According to DFT (r2SCAN), MgTiCo4 [#216] has a states at the Fermi level per eV per atom of its element (Ti 3d) of 0.89 and a states at the Fermi level per eV per atom of its element (Co 3d) of 1.28.

According to DFT (r2SCAN), La2O2Te [#194] (T/K = 600) has a frequency below which heat is carried in 100 nm grains (50%) of 71 cm-1 and a frequency below which heat is carried in 100 nm grains (90%) of 121 cm-1.

According to r2SCAN+rVV10, CuScInS4 [#74] (remark: the magnetic order is undecided) has a magnetic moment of 0.03 μB per atom.

At the r2SCAN with HSE06 band edges level, a H interstitial defect (H(i)) in chromatite (CaCrO4) shows a transition level above valence band (+1/0) of 2.48 eV and a transition level below conduction band (+1/0) of 1.22 eV.

At the r2SCAN+rVV10 level, KBa2PaS5 [Immm] shows a nearest neighbours (Pa–S) of 2.58 Å, a nearest neighbours (Ba–S) of 3.08 Å and a nearest neighbours (K–S) of 3.77 Å.

According to DFT (r2SCAN), Ba2PdO3 [Immm] has an energy above hull of 0.0 meV/atom, a cohesive energy of 4.98 eV/atom and a density of 6.78 g/cm³.

At the DFT (r2SCAN) level, wurtzite CuH shows an electron effective mass of 0.42 electron masses.

At the hybrid DFT (HSE06) level, Zn2GeS4 [#121] shows a computed least direct gap of 3.62 eV and a computed band gap with spin-orbit coupling of 3.61 eV.

According to DFT-LDA, the (010) SrLaAuSTe2 surface [#63] (21.6 Å thick layer) has a surface ionization energy of 3.92 eV.

According to r2SCAN+rVV10, the Pd2Si (11-21)/SrO (100) interface (remark: this method failed a lab check: work of separation) has a work of separation of 1.12 J/m².

According to DFT (PBEsol), thortveitite-type In2Si2O7 (+0.8% [001] uniaxial strain) has an energy relative to the unstrained cell of 0.301 meV/atom and a uniaxial stress, positive in tension of 1.159 GPa.

At the SevenNet-0 (machine-learned potential) level, Ge6S5Te [#12] (remark: doubtful: it relaxed to a cell whose proportions differ from the given one's by over 8%; without LO-TO splitting) shows a highest zone-center phonon of 247 cm⁻¹.

According to DFT (r2SCAN), K3AcSb2O6 [#164] has an electrons per atom (filled shells, Sb 5s) of 1.3, a band centre from the valence band top (filled shells, Sb 5s) of -6.09 eV, an electrons per atom (filled shells, Sb 5p) of 1.8, a band centre from the valence band top (filled shells, Sb 5p) of -2.74 eV, an electrons per atom (filled shells, O 2p) of 5.0 and a band centre from the valence band top (filled shells, O 2p) of -1.83 eV.

According to DFT (r2SCAN), Zr4AsN3 [#194] has a colour CIELAB (L*) of 87, a colour CIELAB (a*) of -2, a colour CIELAB (b*) of 10 and a colour CIELAB (C*) of 10.

According to DFT (r2SCAN), Mg2Co3CrS8 [#166] (T/K = 600) has a median free path (heat carriers) of 59 nm, a median speed (heat carriers) of 3.5 km/s and a median lifetime (heat carriers) of 13 ps.

According to r2SCAN+U, BaDy2MnO5 [Pnma] has a shear modulus of 67 GPa and a Young's modulus of 173 GPa.